First-principles data

r2SCAN with HSE06 band edges predicts that F on O's site in Zr5Ti7O24 (space group Pc) (site 2a at 0.28 0.18 0.07, in the growth that favours it most) (remark: further charges may be stable) has a formation energy with the Fermi level at midgap of -1.25 eV.

r2SCAN+U shifted to the HSE06 gap gives RbMn3O6 (space group C2/m) a theoretical absorption onset relative to the band gap of 0.12 eV, an absorption threshold for vertical transitions at α = 10 μm⁻¹ of 4.36 eV, an α_dir(589 nm) of 0.00 per μm and a photovoltaic efficiency limit of a 0.5 μm film from direct optical transitions of 4.0 %.